Q: What does r²SCAN give for zinc aluminate spinel (#227) (+2.4% (111) biaxial strain)?
A: The hole conductivity effective mass (directional harmonic mean) is 0.907 mₑ, the energy difference ΔE with respect to the unstrained lattice is 14.76 meV atom⁻¹ and the mean in-plane stress σ_∥ (positive = tensile) is 10.32 GPa.